crystal  symmetry  functional  rms displacement at 298 K (Ba, c) [Å]  rms displacement at 298 K (Ba, perpendicular to c) [Å]  rms displacement at 298 K (Mn, c) [Å]  rms displacement at 298 K (Mn, perpendicular to c) [Å]  rms displacement at 298 K (Sb, c) [Å]  rms displacement at 298 K (Sb, perpendicular to c) [Å]
Mn₂BaSb₂  I4/mmm  r2SCAN+rVV10  0.139  0.115  0.117  0.107  0.104  0.104